[r²SCAN+rVV10] vertical tin disulfide/germanium monohydride heterostructure of monolayers (remark: unreliable, as it has next to no gap): areal binding energy = 8.24 meV Å⁻², interlayer distance = 2.655 Å, interface dipole energy = -0.02 eV
[rMS-RPBEl] MoN2Ta3 (P3m1), -3% biaxial strain in the (0001) plane: average volume per atom = 12.8 Å³/atom
[DFT-r2SCAN] Ho2Pt (Pnma): Im ε_inter at ħω = 3 eV = 7.9, Im ε_inter at ħω = 5 eV = 9.4
[r²SCAN+rVV10] amorphous Ge49Te11Se40 (at.%) (remark: a learned potential made the glass): dielectric constant (electronic part) = 13.5, zero-frequency dielectric constant = 25.2
[DFT-r2SCAN] post-perovskite IrNaO3: average Bader volume of Na = 7.7 Å3, average Bader volume of Ir = 11.7 Å3, average Bader volume of O = 12.1 Å3
[a fit to the RPA's screening (on r²SCAN's bands)] BiGaO6Te (P312): range-separation parameter = 1.38 Å⁻¹
[r²SCAN+rVV10] CdMgSSe (R3m) (remark: without LO-TO splitting): highest optical phonon frequency at Γ = 313 1/cm
[DFT-r2SCAN] F5MgTl (C2/c): theoretical band gap = 3.86 eV